Simulation summary

ZnAl2SnO6 (R3)
functional: PBEsol
unit cell volume (hexagonal axes, Z = 3): 293.2 Å³